Simulation summary

formula, space group, case, method, remark, result
Ti2MnSe6, C2/m, -, PBEsol+DMFT, -, largest paramagnetic-state d-shell local moment at long times 3.109 μB; maximum instantaneous local moment of a d shell 3.349 μB
dicobalt carbide, "Pnnm, #58", -2.25% uniaxial strain along [100], PBEsol+DMFT, -, largest paramagnetic-state d-shell local moment at long times 0.204 μB; maximum instantaneous local moment of a d shell 1.449 μB; mass enhancement m*/m 1.495
AgCuF3, Pnma, "(001) surface, 5.5 Å film", PBEsol+DMFT, -, largest paramagnetic-state d-shell local moment at long times 0.954 μB; maximum instantaneous local moment of a d shell 0.983 μB
chromium iron cobalt germanide CrFeCoGe, "F-43m, #216", -, PBEsol+DMFT, -, largest paramagnetic-state d-shell local moment at long times 2.278 μB; maximum instantaneous local moment of a d shell 2.566 μB
zirconium tantalum molybdenum silicide ZrTaMoSi6, "P2, #3", -, PBEsol+DMFT, -, largest paramagnetic-state d-shell local moment at long times 0.016 μB; maximum instantaneous local moment of a d shell 1.719 μB; mass enhancement m*/m 1.027
L10 MnGa, "P4/mmm, #123", -, PBEsol+DMFT, not the ground state, largest paramagnetic-state d-shell local moment at long times 2.411 μB; maximum instantaneous local moment of a d shell 2.874 μB
titanium niobium antimonide TiNbSb, "I4mm, #107", -, PBEsol+DMFT, -, largest paramagnetic-state d-shell local moment at long times 0.121 μB; maximum instantaneous local moment of a d shell 1.768 μB; mass enhancement m*/m 1.163
Hf3TiC2N2, P4/mmm, -, PBEsol+DMFT, -, largest paramagnetic-state d-shell local moment at long times 0.064 μB; maximum instantaneous local moment of a d shell 1.501 μB; mass enhancement m*/m 1.058
SnMo2CGe2, I-4m2, -, PBEsol+DMFT, -, largest paramagnetic-state d-shell local moment at long times 0.166 μB; maximum instantaneous local moment of a d shell 1.759 μB; mass enhancement m*/m 1.114
PtNb2Te6, C2/m, -, PBEsol+DMFT, -, largest paramagnetic-state d-shell local moment at long times 0.157 μB; maximum instantaneous local moment of a d shell 1.748 μB; mass enhancement m*/m 1.092
IrFe2Co2Ni intermetallic, "P2, #3", 1 + 1 superlattice, PBEsol+DMFT, -, largest paramagnetic-state d-shell local moment at long times 1.754 μB; maximum instantaneous local moment of a d shell 2.364 μB
hafnium ruthenium antimonide HfRuSb, "F-43m, #216", "(110) face, 4.4 Å film", PBEsol+DMFT, -, largest paramagnetic-state d-shell local moment at long times 0.172 μB; maximum instantaneous local moment of a d shell 1.466 μB; mass enhancement m*/m 1.114